Computed values

Q: What does DFT (r2SCAN) give for PdPt14Sb in Cmmm, No. 65?
A: The NN Pt–Pt separation is 2.71 Å and the Pd–Sb nearest-neighbor distance is 2.73 Å.

Task: estimate the r2SCAN+U result for BaCoCuO5Y in P4mm, No. 99.
Answer: constant-volume specific heat capacity at 298 K 0.433 J g⁻¹ K⁻¹

Q: What does DFT (r2SCAN) give for Ru2YZn3 in P6/mmm, No. 191?
A: The second-order elastic constant C11 is 175 GPa, the second-order elastic constant C12 is 114 GPa, the second-order elastic constant C13 is 98.5 GPa, the second-order elastic constant C33 is 272 GPa and the second-order elastic constant C44 is 58.9 GPa.

Task: estimate the r2SCAN+rVV10 result for Rb2CaCdCl6 in Fm-3m.
Answer: avg. Bader vol. (Rb) 30.6 Å3, avg. Bader vol. (Ca) 12.4 Å3, avg. Bader vol. (Cd) 15.0 Å3 and avg. Bader vol. (Cl) 33.5 Å3